Calculated properties

Rb3SmSb2 (rubidium samarium antimonide) (space group Ibam) | DFT (PBEsol) | f-electron excitation energy to the unoccupied bands in the Hubbard-I approximation 6.0 eV